Calculated properties

With DFT-r2SCAN, we obtain for Ga$_{2}$N (space group P3m1) a unit cell volume of 1061 Å³ and a number of atoms in the cell of 78.

Calculations on InIrRuTi (space group R-3m) with DFT-r2SCAN yield a conventional cell volume (hexagonal axes, Z = 6) of 371.5 Å³.

With DFT-PBEsol, we obtain for ZnCdS$_{2}$ (space group R3m) a unit cell volume (hexagonal axes) of 262.2 Å³ and a number of formula units Z of 3.

Calculations on BaMg$_{2}$P$_{2}$O$_{8}$ (space group P-3) with DFT-r2SCAN yield a unit-cell volume (Z = 1) of 199.2 Å³.

With PET-OMat-S (machine-learned potential), we obtain for IrCoGeSi (space group Pmm2) a unit cell volume of 53.60 Å³ and a number of formula units Z of 1.

Calculations on K2ZrTeS2 (space group Cmcm) with r²SCAN+rVV10 yield a unit-cell volume of 735.4 Å³, a number of atoms in the cell of 24 and a volume per atom of 30.64 Å³.

Calculations on ordered Ge$_{0.1}$Si$_{0.9}$ (space group R3m) with DFT-r2SCAN yield a volume of the conventional unit cell (hexagonal axes) of 610.4 Å³ and a number of atoms in the cell of 30.

With DFT-PBE, we obtain for Th2S3-type Ti2O3 (space group Pnma) a unit cell volume of 184.2 Å³ and a number of atoms in the cell of 20.

Calculations on AgCuBeGeTe$_{4}$ (space group I-4) with MACE-MPA-0 (machine-learned potential) yield a cell volume of 448.6 Å³ and a number of formula units Z of 2.

With LDA+U, we obtain for Pb2MoWO8 (space group I-4) a unit cell volume (24 atoms) of 340.1 Å³ and a volume per atom of 14.17 Å³.

Calculations on Rh2Ni7Cu19 (space group P4mm) with DFT-PBE yield a volume of the unit cell (Z = 1) of 331.5 Å³ and a volume per atom of 11.84 Å³.

Calculations on Ti6IrGe (space group F4132) with DFT-r2SCAN yield a cell volume of 1012 Å³, a number of atoms in the cell of 64 and a volume per atom of 15.82 Å³.